{"formula": "Rh2In3", "sg": "P-3m1", "case": "pressure: 8 GPa", "xc": "r²SCAN+rVV10", "density of states within about 0.2 eV of the Fermi energy [states/eV per atom]": 0.575}
{"formula": "YVN2", "sg": "R-3m", "case": "on the lattice of YTaN2", "xc": "SG4", "density of states within about 0.2 eV of the Fermi energy [states/eV per atom]": 0.563, "average vF [10⁵ m/s]": 2.652}
{"formula": "epsilon-tricobalt nitride", "case": "spin-restricted", "xc": "PBEsol+SOC", "density of states within about 0.2 eV of the Fermi energy [states/eV per atom]": 1.716}
{"formula": "Nb4Ru5Al", "sg": "P4/mmm", "case": "at the lattice parameters of Mo4Ru5Al", "xc": "SCAN", "density of states within about 0.2 eV of the Fermi energy [states/eV per atom]": 1.012}
{"formula": "Hf3Pt", "sg": "Pm-3n", "xc": "DFT-HSE06", "density of states within about 0.2 eV of the Fermi energy [states/eV per atom]": 0.836}
{"formula": "Zr5Zn4Ga (110)", "sg": "P4/mmm", "case": "thickness t = 6.5 Å", "xc": "DFT-HSE06", "density of states within about 0.2 eV of the Fermi energy [states/eV per atom]": 0.797}
{"formula": "Mo2RhNi (110)", "sg": "Pmmm", "case": "thickness t = 4.4 Å", "xc": "DFT-HSE06", "density of states within about 0.2 eV of the Fermi energy [states/eV per atom]": 0.594}
{"formula": "HfFe4Zr", "sg": "F-43m", "xc": "DFT-r2SCAN", "density of states within about 0.2 eV of the Fermi energy [states/eV per atom]": 0.530, "near-EF spin polarization [%]": 4.46, "shear modulus (VRH average) [GPa]": 90.78, "VRH Young's modulus [GPa]": 224.9, "elastic tensor component C11 [GPa]": 244.8, "elastic tensor component C12 [GPa]": 92.72}